{"compound": "monoclinic Fe5Rh", "space_group": "#12", "method": "HSE06", "magnetic moment [μB per formula unit]": 15.78}
{"compound": "triclinic K4CoP2S8", "space_group": "#2", "method": "r²SCAN+rVV10", "total magnetic moment per formula unit [Bohr magnetons]": 0.00}
{"compound": "tetragonal Mg2CuAgSb2", "space_group": "#120", "method": "r²SCAN+rVV10", "total spin moment [μB/formula unit]": 0.00}
{"compound": "NbMo3Se5Te3", "space_group": "P3m1", "method": "rVV10", "remark": "another spin order may be lower", "total spin moment [μB/formula unit]": 0.61}
{"compound": "tetragonal Mg8Co", "space_group": "#139", "method": "r2SCAN", "net moment [μB/formula unit]": 0.00}
{"compound": "monoclinic GeO2", "space_group": "#10", "method": "r2SCAN", "net moment [μB/formula unit]": 0.00}
{"compound": "cubic Mg2Ti6C7", "space_group": "#225", "method": "r2SCAN", "remark": "the magnetic order is undecided", "net moment [μB/formula unit]": 1.91}
{"compound": "monoclinic PtSc2S4", "space_group": "#15", "method": "r²SCAN+rVV10", "magnetic moment [μB/formula unit]": 0.00}
{"compound": "monoclinic Ca3NbO5", "space_group": "#14", "method": "HSE06", "magnetic moment [μB per formula unit]": 0.00}
{"compound": "FeCoZnSi", "space_group": "F-43m", "method": "PBE", "remark": "another spin order may be lower", "magnetic moment [μB/formula unit]": 3.69}
{"compound": "WRe3S6Te2", "space_group": "P3m1", "method": "PBEsol+SOC", "remark": "another spin order may be lower", "total magnetic moment [μB per formula unit]": 0.57}
{"compound": "CaNi7O12", "space_group": "Im-3", "method": "r2SCAN", "magnetic moment per formula unit [μB]": 6.0}
{"compound": "half-Heusler HfIrSb", "space_group": "#216", "method": "r²SCAN+rVV10", "magnetic moment [μB/formula unit]": 0.00}
{"compound": "monoclinic CuMg(OH)4", "space_group": "#6", "method": "r²SCAN+D3", "total spin moment per formula unit [μB]": 0.00}
{"compound": "monoclinic Bi5VO8(AsO4)2", "space_group": "#3", "method": "r²SCAN+rVV10", "total magnetic moment [μB/formula unit]": 0.00}
{"compound": "Sc14Hf15N30", "space_group": "P-3m1", "method": "r2SCAN", "magnetic moment [μB per formula unit]": 0.00}
{"compound": "RbPbIO6", "space_group": "P312", "method": "HSE06", "total moment μ_tot [μB per formula unit]": 0.00}
{"compound": "cubic Mn4GaSe8", "space_group": "#216", "method": "r2SCAN", "total magnetic moment per formula unit [Bohr magnetons]": 14.99}
{"compound": "rhombohedral Ca3Pd2", "space_group": "#148", "method": "r2SCAN", "total spin moment per formula unit [μB]": 0.00}
{"compound": "Fe4Co3Ni", "space_group": "Cmmm", "method": "WC", "remark": "another spin order may be lower", "total spin moment [μB/formula unit]": 16.55}
{"compound": "GdScO3", "space_group": "P63/mmc", "method": "PBEsol+SOC", "remark": "other calculations of this phase find no net moment", "total spin moment [μB/formula unit]": 6.95}
{"compound": "Li5InTe3", "space_group": "Cmcm", "method": "r²SCAN+rVV10", "magnetic moment per formula unit [μB]": 0.00}
{"compound": "rhombohedral NaLi(NO3)2", "space_group": "#148", "method": "r2SCAN", "total magnetic moment per formula unit [Bohr magnetons]": 0.00}
{"compound": "monoclinic NaY2AgS4", "space_group": "#10", "method": "r2SCAN", "total magnetic moment per formula unit [Bohr magnetons]": 0.00}